First-principles data

r²SCAN+U shifted to the HSE06 gap predicts that monoclinic barium erbium iron oxide (BaErFe₄O₇) in C2 (remark: 4f levels left out) has a calculated absorption onset relative to the band gap of 0.10 eV, a lowest photon energy with direct absorption coefficient α_dir ≥ 10 μm⁻¹ of 2.07 eV and an ideal PCE at 0.5 μm absorber thickness (direct transitions only) of 20.2 %.
r²SCAN+rVV10 shifted to the HSE06 gap predicts that orthorhombic barium calcium zinc arsenide (BaCaZnAs₂) in Cmc2₁ has a calculated absorption onset relative to the band gap of 0.27 eV, a lowest photon energy with direct absorption coefficient α_dir ≥ 10 μm⁻¹ of 2.34 eV, a 589 nm absorption coefficient due to k-conserving transitions of 7.0 per μm and an ideal PCE at 0.5 μm absorber thickness (direct transitions only) of 23.3 %.
r²SCAN shifted to the HSE06 gap predicts that monoclinic sodium lithium protactinium sulfide (Na₂Li₂PaS₄) in C2/m has a calculated absorption onset relative to the band gap of 0.33 eV, a lowest photon energy with direct absorption coefficient α_dir ≥ 10 μm⁻¹ of 4.92 eV, a 589 nm absorption coefficient due to k-conserving transitions of 0.00 per μm and an ideal PCE at 0.5 μm absorber thickness (direct transitions only) of 8.4 %.
r²SCAN shifted to the HSE06 gap gives AgPdAuO4 in Imma a calculated absorption onset relative to the band gap of 0.26 eV, a lowest photon energy with direct absorption coefficient α_dir ≥ 10 μm⁻¹ of 1.56 eV, a 589 nm absorption coefficient due to k-conserving transitions of 16 per μm and an ideal PCE at 0.5 μm absorber thickness (direct transitions only) of 25.3 %.